- cubic Lu₂Ru₂O₇ (lutetium ruthenium oxide) (Fd3̄m): r²SCAN vibrational entropy (50 K) 18 J/(mol K), vibrational entropy (100 K) 58 J/(mol K), vibrational entropy (200 K) 146 J/(mol K), vibrational entropy (298 K) 222 J/(mol K), vibrational entropy (600 K) 388 J/(mol K), vibrational entropy (1000 K) 522 J/(mol K)
- chalcopyrite GaInAs₂: r2SCAN+rVV10 vibrational entropy (50 K) 19.2 J/(mol K), vibrational entropy (100 K) 51.6 J/(mol K), vibrational entropy (200 K) 104.8 J/(mol K), vibrational entropy (298 K) 141.2 J/(mol K), vibrational entropy (600 K) 208.4 J/(mol K), vibrational entropy (1000 K) 259.2 J/(mol K)
- Zr3GeO (Cmcm): r²SCAN vibrational entropy (50 K) 7.5 J/(mol K), vibrational entropy (100 K) 36.0 J/(mol K), vibrational entropy (200 K) 93.5 J/(mol K), vibrational entropy (298 K) 136.5 J/(mol K), vibrational entropy (600 K) 219.0 J/(mol K), vibrational entropy (1000 K) 281.5 J/(mol K)
- chopinite Mg₃P₂O₈: r²SCAN vibrational entropy (50 K) 5 J/(mol K), vibrational entropy (100 K) 31 J/(mol K), vibrational entropy (200 K) 107 J/(mol K), vibrational entropy (298 K) 181 J/(mol K), vibrational entropy (600 K) 354 J/(mol K), vibrational entropy (1000 K) 504 J/(mol K); vs experiment: standard entropy = 189.2 J/(mol K) (farringtonite, 298 K)
- orthorhombic Ag₂SrSiS₄ (I222): r²SCAN vibrational entropy (50 K) 50.4 J/(mol K), vibrational entropy (100 K) 116.8 J/(mol K), vibrational entropy (200 K) 215.2 J/(mol K), vibrational entropy (298 K) 284.0 J/(mol K), vibrational entropy (600 K) 415.2 J/(mol K), vibrational entropy (1000 K) 515.2 J/(mol K)
- beta-Pd₃Mg (Pm3̄m): r²SCAN vibrational entropy (50 K) 14.4 J/(mol K), vibrational entropy (100 K) 48.0 J/(mol K), vibrational entropy (200 K) 102.8 J/(mol K), vibrational entropy (298 K) 139.6 J/(mol K), vibrational entropy (600 K) 207.6 J/(mol K), vibrational entropy (1000 K) 258.0 J/(mol K)
- monoclinic Rb₂LiVCl₆ (rubidium lithium vanadium chloride) (C2/m): r2SCAN+U vibrational entropy (50 K) 67 J/(mol K), vibrational entropy (100 K) 160 J/(mol K), vibrational entropy (200 K) 297 J/(mol K), vibrational entropy (298 K) 389 J/(mol K), vibrational entropy (600 K) 558 J/(mol K), vibrational entropy (1000 K) 684 J/(mol K)
- tetragonal RbMoO₅PCl (P4/nmm): r2SCAN+U vibrational entropy (50 K) 27.9 J/(mol K), vibrational entropy (100 K) 75.6 J/(mol K), vibrational entropy (200 K) 155.7 J/(mol K), vibrational entropy (298 K) 216.0 J/(mol K), vibrational entropy (600 K) 343.8 J/(mol K), vibrational entropy (1000 K) 450.9 J/(mol K)
- ZnScGaO4 (R3m): r²SCAN vibrational entropy (50 K) 6.3 J/(mol K), vibrational entropy (100 K) 27.3 J/(mol K), vibrational entropy (200 K) 80.5 J/(mol K), vibrational entropy (298 K) 128.1 J/(mol K), vibrational entropy (600 K) 233.1 J/(mol K), vibrational entropy (1000 K) 318.5 J/(mol K)
- monoclinic AgFeO₂ (silver iron oxide) (C2/c): r2SCAN+U vibrational entropy (50 K) 10.0 J/(mol K), vibrational entropy (100 K) 28.4 J/(mol K), vibrational entropy (200 K) 65.2 J/(mol K), vibrational entropy (298 K) 95.6 J/(mol K), vibrational entropy (600 K) 158.0 J/(mol K), vibrational entropy (1000 K) 207.2 J/(mol K)
- hexagonal intermetallic LaZn₅ (P6/mmm): r²SCAN vibrational entropy (50 K) 29.4 J/(mol K), vibrational entropy (100 K) 90.6 J/(mol K), vibrational entropy (200 K) 180.0 J/(mol K), vibrational entropy (298 K) 236.4 J/(mol K), vibrational entropy (600 K) 339.0 J/(mol K), vibrational entropy (1000 K) 415.2 J/(mol K)
- ScRu2 (P63/mmc): r²SCAN vibrational entropy (50 K) 8.4 J/(mol K), vibrational entropy (100 K) 32.1 J/(mol K), vibrational entropy (200 K) 72.3 J/(mol K), vibrational entropy (298 K) 99.9 J/(mol K), vibrational entropy (600 K) 150.6 J/(mol K), vibrational entropy (1000 K) 188.4 J/(mol K)